formula; symmetry; system; functional; result; measured
plutonium telluride PuTe3; #63; -; r2SCAN+rVV10; "energy above the convex hull 0.0 meV per atom; atomization energy per atom 3.77 eV per atom; DOS(E_F) 0.40 per eV per atom; bare Sommerfeld coefficient 3.76 mJ/(mol K²); mass density 8.54 g/cc; formation energy with SOC -0.922 eV per atom"; -
gallium aluminum sulfide GaAlS3; #9; -; r2SCAN; "heat capacity C_v at 50 K 24.5 J/(mol K); heat capacity C_v at 100 K 55.0 J/(mol K); heat capacity C_v at 200 K 92.0 J/(mol K); heat capacity C_v at 298 K 107.5 J/(mol K); heat capacity C_v at 600 K 120.0 J/(mol K); heat capacity C_v at 1000 K 123.0 J/(mol K)"; -
copper tin antimonide CuSn2Sb3; #9; -; r2SCAN+rVV10, harmonic; "maximum phonon energy ħω_max (r²SCAN) 215 cm⁻¹; DFT (r2SCAN) vibrational entropy at T = 298 K 251.4 J/(mol K); most negative vibrational frequency with the r2SCAN meta-GGA (0 if all frequencies are real) 0 cm⁻¹; 1D u_rms(Sn) at 0 K (r2SCAN) 0.0413 Å; r2SCAN Sn-projected mean phonon frequency ⟨ω⟩ 121 cm⁻¹; average force constant of the Sn atoms from the r2SCAN meta-GGA 128 N/m"; -
AgC3N2H6S; #2; -; r2SCAN+rVV10; "heat capacity C_v at 50 K 46 J/(mol K); heat capacity C_v at 100 K 81 J/(mol K); heat capacity C_v at 200 K 117 J/(mol K); heat capacity C_v at 298 K 144 J/(mol K); heat capacity C_v at 600 K 207 J/(mol K); heat capacity C_v at 1000 K 254 J/(mol K)"; -
Ru (elemental ruthenium); #194; -; r2SCAN; "energy above the convex hull 89 meV per atom; atomization energy per atom 6.21 eV per atom; DOS(E_F) 1.06 per eV per atom; bare Sommerfeld coefficient 2.49 mJ/(mol K²); mass density 12.4 g/cc"; "Ru (A3, P63/mmc): Sommerfeld coefficient = 2.8 mJ/(mol K²); Ru (hcp, P63/mmc): cohesive energy = 642.7 kJ/mol (sublimation enthalpy at 298 K); Ru (hexagonal close packed, P63/mmc): density = 12.2 g/cm³"
Ca-Au-Bi compound Ca3Au2Bi2; #65; -; r2SCAN+rVV10; "energy above the convex hull 31 meV per atom; atomization energy per atom 3.62 eV per atom; DOS(E_F) 0.30 per eV per atom; bare Sommerfeld coefficient 5.04 mJ/(mol K²); mass density 8.39 g/cc; formation energy with SOC -0.845 eV per atom"; -
C5H5Cs; Pnma; -; r2SCAN+rVV10; "phonon contribution to the entropy (T = 50 K) 28 J/(mol K); phonon contribution to the entropy (T = 100 K) 62 J/(mol K); phonon contribution to the entropy (T = 200 K) 110 J/(mol K); phonon contribution to the entropy (T = 298 K) 147 J/(mol K); phonon contribution to the entropy (T = 600 K) 248 J/(mol K); phonon contribution to the entropy (T = 1000 K) 348 J/(mol K)"; -
Ca3Rh2Zn4; C2/m; -; r2SCAN; "energy above the convex hull 70 meV per atom; atomization energy per atom 2.95 eV per atom; DOS(E_F) 0.35 per eV per atom; bare Sommerfeld coefficient 7.38 mJ/(mol K²); mass density 5.33 g/cc"; -
Zr-W-Pt compound Zr2WPt; #123; -; r2SCAN; "energy above the convex hull 149 meV per atom; atomization energy per atom 6.77 eV per atom; DOS(E_F) 0.61 per eV per atom; bare Sommerfeld coefficient 5.72 mJ/(mol K²); mass density 12.56 g/cc; formation energy with SOC -0.490 eV per atom"; -
Ag-Au-Sn compound Ag12Au3Sn; #123; -; r2SCAN; "energy above the convex hull 18 meV per atom; atomization energy per atom 3.03 eV per atom; DOS(E_F) 0.27 per eV per atom; bare Sommerfeld coefficient 10.1 mJ/(mol K²); mass density 11.75 g/cc; formation energy with SOC -0.028 eV per atom"; -
Zn2Ge3O8; #12; -; r2SCAN; "heat capacity C_v at 50 K 25 J/(mol K); heat capacity C_v at 100 K 81 J/(mol K); heat capacity C_v at 200 K 176 J/(mol K); heat capacity C_v at 298 K 234 J/(mol K); heat capacity C_v at 600 K 296 J/(mol K); heat capacity C_v at 1000 K 313 J/(mol K)"; -
B1 yttrium monosulphide; -; -; r2SCAN with the coupling to phonons; r2SCAN Sommerfeld coefficient 3.63 mJ/(mol K²); Sommerfeld coefficient = 3 mJ/(mol K²) (single crystal, uncertainty 0.001, thermal relaxation calorimetry)
Co-Pt-Ni compound CoPt2Ni6; #12; -; PBEsol+DMFT; coefficient of the T-linear term in the electronic heat capacity 126.72 mJ/(mol K²); -
Y-Pd-Zn compound YPd4Zn3; #166; -; r2SCAN; "energy above the convex hull 62 meV per atom; atomization energy per atom 3.76 eV per atom; DOS(E_F) 0.41 per eV per atom; bare Sommerfeld coefficient 7.76 mJ/(mol K²); mass density 9.22 g/cc"; -
magnesium rhodium tin silicide Mg4Rh2SnSi; #187; -; r2SCAN; "energy above the convex hull 59 meV per atom; atomization energy per atom 3.68 eV per atom; DOS(E_F) 0.25 per eV per atom; bare Sommerfeld coefficient 4.80 mJ/(mol K²); mass density 5.18 g/cc; formation energy with SOC -0.477 eV per atom"; -
Mn13Si2; P-1; -; r2SCAN; "energy above the convex hull 80 meV per atom; atomization energy per atom 3.49 eV per atom; DOS(E_F) 0.64 per eV per atom; bare Sommerfeld coefficient 22.8 mJ/(mol K²); mass density 6.50 g/cc"; -
Ti-W compound TiW3; #71; (010)-oriented surface, 6.6 Å slab; PBEsol+DMFT; coefficient of the T-linear term in the electronic heat capacity 10.804 mJ/(mol K²); -
CrMoS4; P-6m2; -; r2SCAN+rVV10; "heat capacity C_v at 50 K 14.4 J/(mol K); heat capacity C_v at 100 K 50.4 J/(mol K); heat capacity C_v at 200 K 104.4 J/(mol K); heat capacity C_v at 298 K 126.0 J/(mol K); heat capacity C_v at 600 K 143.4 J/(mol K); heat capacity C_v at 1000 K 147.0 J/(mol K)"; -
Zr-Ti-Zn compound ZrTi3Zn4; #123; -; r2SCAN; "energy above the convex hull 38 meV per atom; atomization energy per atom 3.44 eV per atom; DOS(E_F) 0.22 per eV per atom; bare Sommerfeld coefficient 4.08 mJ/(mol K²); mass density 6.41 g/cc"; -
Ag6Sn5; C2/c; -; r2SCAN; "energy above the convex hull 94 meV per atom; atomization energy per atom 2.95 eV per atom; DOS(E_F) 0.36 per eV per atom; bare Sommerfeld coefficient 9.2 mJ/(mol K²); mass density 8.36 g/cc; formation energy with SOC 0.097 eV per atom"; -
scandium titanium copper nitride Sc2Ti4Cu3N3; #15; -; r2SCAN; "energy above the convex hull 78 meV per atom; atomization energy per atom 5.49 eV per atom; DOS(E_F) 0.65 per eV per atom; bare Sommerfeld coefficient 18.4 mJ/(mol K²); mass density 5.50 g/cc"; -
calcium aluminum tantalum sulfide CaAl2TaS6; #2; -; PET-OMat, harmonic, on a structure that the potential relaxed and DFT didn't; "first phononic band gap edge ratio from a machine-learned interatomic potential (upper/lower, 1 when there is no gap) 1; ZPE (MLIP) 44.7 meV per atom; harmonic lattice entropy at 298 K from ML force field phonons 277 J/(mol K)"; -
Ti-Ru-Au compound Ti4RuAu; #123; -; PBEsol+DMFT; coefficient of the T-linear term in the electronic heat capacity 8.730 mJ/(mol K²); -
LaNiZn; C2/m; -; r2SCAN, harmonic; "upper edge divided by lower edge of the lowest-frequency gap in the r2SCAN phonon spectrum (set to 1 without a gap) 1.07; zero-point energy (r2SCAN) 22.1 meV per atom; DFT (r2SCAN) vibrational entropy at T = 298 K 125.4 J/(mol K)"; -
Y4GeSe3; #139; -; r2SCAN; "energy above the convex hull 0.0 meV per atom; atomization energy per atom 5.37 eV per atom; DOS(E_F) 0.33 per eV per atom; bare Sommerfeld coefficient 6.24 mJ/(mol K²); mass density 5.66 g/cc"; -
Mg-Ni-Al compound MgNi6Al8; #148; -; r2SCAN; "energy above the convex hull 53 meV per atom; atomization energy per atom 4.45 eV per atom; DOS(E_F) 0.27 per eV per atom; bare Sommerfeld coefficient 9.6 mJ/(mol K²); mass density 4.75 g/cc"; -
ZnMnSeS; R3m; -; r2SCAN; "phonon contribution to the entropy (T = 50 K) 17.6 J/(mol K); phonon contribution to the entropy (T = 100 K) 48.0 J/(mol K); phonon contribution to the entropy (T = 200 K) 99.2 J/(mol K); phonon contribution to the entropy (T = 298 K) 134.8 J/(mol K); phonon contribution to the entropy (T = 600 K) 201.6 J/(mol K); phonon contribution to the entropy (T = 1000 K) 252.0 J/(mol K)"; -
D019 Co3Pt; -; -; r2SCAN, harmonic, at constant volume; harmonic phonon specific heat C_ph at 298 K using the r2SCAN functional 92.4 J/(mol K); -
Zr-Nb-Al compound ZrNbAl4; #216; +0.5% isotropic strain within the (001) plane; PBEsol+DMFT; coefficient of the T-linear term in the electronic heat capacity 5.310 mJ/(mol K²); -
zinc vanadium selenide ZnV2Se4; #12; -; PBEsol+DMFT; coefficient of the T-linear term in the electronic heat capacity 25.907 mJ/(mol K²); -
calcium gallium arsenide CaGa2As2; #166; -; r2SCAN; "lowest optical phonon frequency at Γ (imaginary shown as negative) 75.09 cm⁻¹; average linear thermal expansion coefficient at 300 K 10.69 ppm/°C; basal-plane linear expansion coefficient α_⊥ at 300 K 10.73 ppm/°C; linear expansion coefficient α_∥c at 300 K 10.61 ppm/°C; overall Grueneisen parameter (T = 300 K) 1.169; constant-pressure heat capacity at 300 K 119.20 J/(mol K)"; -
PdTeI; #131; -; PBEsol+DMFT; coefficient of the T-linear term in the electronic heat capacity 1.926 mJ/(mol K²); -